SnTiNb2S8 (Cm) by optPBE-vdW (remark: doubtful: it includes the strain energy of another functional's geometry) -> E_form -1.0 eV atom⁻¹